Simulation summary

Formula, Space group, Theory, Remark, Surface ionisation energy by G0W0 at the most stable face [eV], Surface electron affinity by G0W0 [eV]
Ba2TiO4(001) slab, "P21/c, #14", band alignment in G0W0 (on r2SCAN's bands), about 1.0 eV more on a face of like energy, 5.58, -0.87